Crystal	Space group	Case	Method	Remark	Result
CuTe3	R-3m	-	r2SCAN+rVV10	-	occupation n_3d per Cu atom 9.7; normalized first moment of the occupied Cu 3d projected density of states about EF -3.22 eV; occupation n_5s per Te atom 1.9; normalized first moment of the occupied Te 5s projected density of states about EF -11.52 eV; occupation n_5p per Te atom 4.1; normalized first moment of the occupied Te 5p projected density of states about EF -3.34 eV
NbGaCa2O6	I4/m, No. 87	-	DFT-HSE06	-	frequency of the lowest Γ-point optical mode (negative values denote imaginary frequencies) -126.9 1/cm
In4SbAs3	P-43m	-	r2SCAN+rVV10	-	formation enthalpy -0.3 eV/atom
ZnPt5V4	P4/mmm, No. 123	-	DFT-r2SCAN	-	bulk modulus K 212 GPa
Ga2Mg4Y	Cmmm, No. 65	-	DFT-r2SCAN	-	bulk modulus K 54 GPa
AgInCr4Se8	F-43m	at 600 K	DFT-r2SCAN	-	lattice thermal conductivity 2.7 W/mK; lattice contribution to thermal conductivity in the isotopically pure limit 2.7 W/mK; κL at 100 nm grain size 1.7 W/mK; lattice component of thermal diffusivity 1.5 mm²/s; heat capacity at constant volume (Cv) 1.82 MJ/(m³ K); heat-capacity-weighted anharmonic linewidth-to-frequency ratio in percent 2.3
GaZn2Pd4Mg	P4/mmm, No. 123	neutral vacancy on the Pd sublattice (V_Pd), calculated in a cell of 32 atoms	DFT-PBEsol	-	density of states N(E) averaged over approximately EF ± 0.4 eV 0.319 states/eV per atom
CrYF6	R-3, No. 148	(0001) biaxial strain, ε = -1.5%	DFT-r2SCAN	without LO-TO splitting	top zone-centre optical mode 637 1/cm